Computed values

With r²SCAN+rVV10, we obtain for Ca2Mn2Si2C (space group I4/mmm, no. 139) a conventional cell volume (Z = 2) of 243.0 Å³ and a volume per atom of 17.36 Å³.
With DFT (PBEsol), we obtain for Mg3SnO (space group Pm-3m, no. 221) a volume of the unit cell (5 atoms) of 82.05 Å³ and a volume per atom of 16.41 Å³.